{"compound": "monoclinic Co₄LaSr₃O₁₂", "space_group": "Pm, #6", "method": "r2SCAN+U", "net moment [μB/formula unit]": 0.00}
{"compound": "monoclinic CrV₃O₆", "space_group": "C2, #5", "method": "PBE+U", "net moment [μB/formula unit]": 0.00}
{"compound": "triclinic NbCuO₃F", "space_group": "P1̄, #2", "method": "r2SCAN meta-GGA", "net moment [μB/formula unit]": 0.00}
{"compound": "tetragonal Co₂GdBaO₅", "space_group": "P4/mmm, #123", "method": "r2SCAN meta-GGA", "net moment [μB/formula unit]": 0.00}
{"compound": "tetragonal FeLaBN", "space_group": "P4/nmm, #129", "method": "r2SCAN meta-GGA", "net moment [μB/formula unit]": 0.00}
{"compound": "cubic Ir₄Cu₃CaO₁₂", "space_group": "Im3̄, #204", "method": "r2SCAN meta-GGA", "net moment [μB/formula unit]": 0.92}
{"compound": "trigonal ZrSc₂N₃", "space_group": "P3̄m1, #164", "method": "r2SCAN meta-GGA", "net moment [μB/formula unit]": 0.00}
{"compound": "tetragonal W₂Cr₂N₅", "space_group": "I4/mmm, #139", "method": "r2SCAN meta-GGA", "net moment [μB/formula unit]": 0.00}
{"compound": "Rb2Te2", "space_group": "P4/mbm", "method": "r2SCAN+rVV10", "net moment [μB/formula unit]": 0.00}
{"compound": "orthorhombic NiPt₃Fe₄", "space_group": "Pmmm, #47", "method": "v2-sregTM", "remark": "another spin order may be lower", "net moment [μB/formula unit]": 13.56}
{"compound": "trigonal MoSn₂Te₅", "space_group": "P3, #143", "method": "r2SCAN+rVV10", "net moment [μB/formula unit]": 0.00}
{"compound": "monoclinic InAgCoSe₃", "space_group": "Cm, #8", "method": "r2SCAN meta-GGA", "remark": "not the ground state", "net moment [μB/formula unit]": 3.0}